Simulation summary

Sc4PtCu2Ag (space group R-3m) | DFT (r2SCAN) | CIE 1976 lightness 70 | CIE 1976 a* coordinate 9 | CIELAB yellow-blue coordinate b* 18 | chroma C* 20
MgSr2Se3 (space group Immm), on the lattice of Ca2MgSe3 | LAK | energy at which optical absorption first reaches 10 per micrometre 3.724 eV | reflectivity R(λ = 589 nm) 16.89 % | index of refraction n for 589 nm light 2.396 | imaginary refractive index (589 nm) 0.000 | index of refraction n for 193 nm light 2.624 | imaginary refractive index (193 nm) 1.249
TlLa2NaS4 (space group P2/m) | vdW-DF-cx (remark: doubtful) | average electron effective mass 0.83 m_0
HgMg3Se4 (space group P-43m) | LAK | volume per atom 27.7 Å³ per atom
BiBa4Te2Br (space group I4/mmm) | evGW0@PBEsol | calculated bandgap energy 1.28 eV
BaYSi2 (space group Cmcm) | DFT (r2SCAN) | logarithmic volume derivative of the magnetic moment 0.61 | incompressibility K 50.9 GPa
Li4Rb3KTe4 (space group I4mm), -0.5% biaxial strain in the (001) plane | DFT (r2SCAN) | average electron effective mass 0.26 m_0
MnAgNa2Br6 (space group P1) | r²SCAN+U+rVV10 | saturation magnetization 0.17 T | DOS spin polarization at E_F 100 %
GaZn8Ag2 (space group C2/m) | DFT (r2SCAN) | volume per atom 15.1 Å³ per atom
YZnAsO (space group P4/nmm) | DFT (r2SCAN) | energy above hull (E_hull) 0.0 meV/atom | cohesive energy (E_coh) 4.86 eV per atom | mass per unit volume 5.91 g/cc
MgTlO6I (space group P312) | MACE-MPA-0 (machine-learned potential) | G_H 45.17 GPa | Young's modulus (Voigt–Reuss–Hill average) 118.7 GPa | elastic constant C11 194.2 GPa | elastic constant C12 81.56 GPa | elastic constant C13 64.94 GPa | elastic constant C33 154.1 GPa
Hf5ScP6 (space group C2/m) | DFT (r2SCAN) | shear modulus of elasticity 85.6 GPa | Young modulus 214 GPa | Poisson's ratio 0.25 | mass per unit volume 8.67 g/cc | incompressibility K 143 GPa | A^U 1.3
InFeMgO4 (space group Imma) | r²SCAN+U | single-axis rms displacement u_rms (Mg, 0 K) 0.050 Å | single-axis rms displacement u_rms (Fe, 0 K) 0.038 Å | single-axis rms displacement u_rms (In, 0 K) 0.032 Å | single-axis rms displacement u_rms (O, 0 K) 0.053 Å
TaRu2Te6 (space group C2/m) | hybrid DFT (HSE06) | magnitude of the largest Ru magnetic moment within atomic spheres 0.15 μB | magnitude of the largest Ta magnetic moment within atomic spheres 0.12 μB
IrAg2CaF8 (space group P2/m) | DFT (r2SCAN) | bulk resistivity times mean free path along the axis where the product is largest 106 ×10⁻¹⁶ Ω m² | degree of transport spin polarisation -100 %
Al9Ni2La (space group I4_1/amd) | DFT (r2SCAN) | free-carrier plasma energy without interband screening 3.65 eV | lowest bare plasma energy over all polarisations 3.17 eV | ħω of the lowest plasmon 15.35 eV | plasmonic figure of merit −ε′/ε″ at 633 nm 0.26 | fraction of incident sunlight absorbed by an opaque specimen 31 % | visible transmittance T_vis at a film thickness of 10 nm 16 %
Ba2TeH2 (space group P-3m1), at 8 GPa | hybrid DFT (HSE06) | calculated lowest direct band-gap energy E_dir 2.521 eV
GaNi4Sb12 (space group Im-3) | DFT (r2SCAN) | B_0 80 GPa
Hg3MgTe4 (space group Amm2) | hybrid DFT (HSE06) | volume per atom 34.9 Å³ per atom
FeSbTe (space group Pmn2_1) | DFT (r2SCAN) | number of electrons in occupied 5s states per Te atom 1.8 | occupied Te 5s band center relative to the Fermi level -12.22 eV | number of electrons in occupied 5p states per Te atom 4.2 | occupied Te 5p band center relative to the Fermi level -4.02 eV
W2Hf2C3 (space group C2/m) | DFT (r2SCAN) | mean ε2 over 800–2500 nm (interband only, no Drude term) 26
FeMnCaAs2 (space group I-4m2) | DFT (r2SCAN) | enthalpy of formation -0.68 eV per atom
GaCsCl3 (space group Fm-3m) | r²SCAN+rVV10 | B_0 26 GPa
BiGd6O12 (space group R-3) | hybrid DFT (HSE06) | calculated energy gap for one spin direction 3.84 eV